Simulation summary

Compound	Symmetry	Method	300 K resistivity of 8-nm-wide square nanowires from r2SCAN, corrected for spin-orbit interaction where applicable [μΩ cm]	Drude scattering time τ at 300 K [fs]	Phonon contribution to the resistivity at 77 K from Ziman's formula with the r2SCAN functional and any spin-orbit coupling (SOC) correction [μΩ cm]	ħω_p (r²SCAN) [eV]	Phonon-limited TCR at 300 K (r2SCAN, including any SOC correction) [% per K]	Resistivity along the most resistive direction divided by that along the least resistive (r²SCAN, any spin-orbit correction included)
Na2PdH2	I4/mmm	DFT-r2SCAN	65.1	42.7	4.94	1.70	0.491	13.68